Computed values

Within r2SCAN+rVV10, Fe<sub>2</sub>Te in P-3m1 is found to have a magnetic moment of 5.79 μB/formula unit. Within r2SCAN, B2 PtAl is found to have a magnetic moment of 0.00 μB per formula unit. Within r2SCAN+rVV10, Ag3PSe4 in I-42m is found to have a net magnetic moment of 0.00 μB per formula unit. Li<sub>2</sub>CrO<sub>3</sub> in C2/m was studied in HSE06, where its total magnetic moment equals 0.00 μB/formula unit. MnFeSb in P-62m was studied in r2SCAN (remark: another spin order may be lower), where its net magnetic moment equals 5.64 μB/formula unit. Within HSE06, Ca3In2N4 in Pnnm is found to have a net moment per formula unit of 0.00 μB. Within r2SCAN+rVV10, Bi<sub>2</sub>MnHfS<sub>6</sub> in Pmn2<sub>1</sub> is found to have a M<sub>tot</sub> per f.u. of 0.00 μB. Mg3Fe3Ti2O12 in P1 was studied in r2SCAN (remark: the magnetic order is undecided), where its net magnetic moment equals 0.00 μB per formula unit.